Simulation summary

We ran r2SCAN+rVV10 on KNa3BaP2 (R3m) and found that its net moment is 0.00 μB/formula unit. We ran DFT (r2SCAN) on orthorhombic Ti3N2 (Immm) and found that its net moment is 0.00 μB/formula unit. When monoclinic V2MnS6 (C2/m) is calculated with DFT (LDA), the magnetic moment is 0.84 μB/formula unit. We ran DFT (r2SCAN) on hexagonal Ga2CrTi6 (P-62m) and found that its total spin moment is 0.00 μB per formula unit. When monoclinic La2GeTe4 (P21/m) is calculated with r2SCAN+rVV10, the net moment per formula unit is 0.00 μB. When Er3Co2Ge4 (C2/m) is calculated with DFT (r2SCAN) (remark: 4f moments left out), the net magnetic moment is 0.00 μB/formula unit. When monoclinic Ti5C4H (C2/m) is calculated with DFT (r2SCAN), the net magnetisation per formula unit is 0.00 μB. When tetragonal CrCo2Te4 (P-42m) is calculated with rVV10 (remark: not the ground state), the total magnetic moment is 2.01 μB per formula unit. We ran DFT (r2SCAN) on tetragonal AlIr2Mn (P4/mmm) (remark: other calculations of this phase find no net moment) and found that its M_tot is 4.01 μB per formula unit. When orthorhombic MgCuO2 (Cmme) is calculated with DFT (r2SCAN), the magnetic moment is 0.00 μB/formula unit. When orthorhombic PdI2Br2 (Pbam) is calculated with rev-vdW-DF2, the net magnetic moment is 0.00 μB per formula unit. We ran r2SCAN+rVV10 on triclinic CdCuAg2Br6 (P1) and found that its total spin moment is 0.00 μB per formula unit. When orthorhombic BiSbCl6 (Fddd) is calculated with r2SCAN+rVV10, the net magnetisation per formula unit is 0.00 μB. When tetragonal Sn4AuCr (P4/mcc) is calculated with DFT (r2SCAN), the total magnetic moment is 0.00 μB/formula unit. When AuNi7 (Fm-3m) is calculated with LDA (VWN), the M_tot is 3.93 μB per formula unit. We ran r2SCAN+rVV10 on monoclinic Sc4Se5S (C2/m) and found that its total spin moment per formula unit is 0.00 μB. We ran DFT-PBEsol on tetragonal PtCoFe (I4mm) and found that its net magnetisation per formula unit is 4.70 μB. When orthorhombic CuKSe2 (Pmmm) is calculated with rev-vdW-DF2, the net moment is 0.00 μB/formula unit. When orthorhombic Fe4BP (Pmn21) is calculated with DFT (r2SCAN), the total spin moment is 8.21 μB/formula unit. We ran DFT (r2SCAN) on cubic Ir7Y4Ge6 (Im-3m) and found that its net magnetic moment is 0.00 μB per formula unit. When orthorhombic NaKP2 (P212121) is calculated with DFT (r2SCAN), the total magnetic moment is 0.00 μB per formula unit. When rhombohedral SnCr2NiO6 (R3) is calculated with SCAN0 (remark: another spin order may be lower), the net magnetisation per formula unit is 4.0 μB. When CsCl-type MgPd (Pm-3m) is calculated with DFT (r2SCAN), the net magnetic moment is 0.00 μB/formula unit. We ran HSEsol on Li2CuSb (F-43m) and found that its magnetic moment is 0.00 μB per formula unit.